Co18Ni14IrCu7 (R3m), (0001) surface; r2SCAN; adsorption energy of whole CH4 in r2SCAN: -0.09 eV